With DFT-r2SCAN, we obtain for an orthorhombic KCuSnTe$_{2}$(100) slab (space group Pnma) a surface energy σ of 0.16 J m⁻².
Calculations on the (10-10) surface of Ba4Nb2O9 (space group P63/m) (ending in 2 Ba (out of Ba2Nb2) over 2 O, O, O, 2 Nb (out of Ba2Nb2) and 2 O) with DFT-r2SCAN yield a surface energy σ of 0.82 J m⁻².